Computed values

Task: estimate the r2SCAN+SOC result for electrons in Ti2SnO6 in P-31m.
Answer: Seebeck coefficient at 600 K (doping 1e+18 per cm³) -632 μV/K, Seebeck coefficient at 600 K (doping 1e+19 per cm³) -434 μV/K, Seebeck coefficient at 600 K (doping 1e+20 per cm³) -242 μV/K and Seebeck coefficient at 600 K (doping 1e+21 per cm³) -92 μV/K